{"formula": "GeNb2O6", "sg": "C2/c", "xc": "DD-r2SCANH with spin-orbit coupling", "offset of the lowest direct gap above the band gap computed with DD-r²SCANH [eV]": 0.07}